r²SCAN gives Ni2InSn (P63/mmc) a bulk resistivity at room temperature of 8.3 μΩ cm.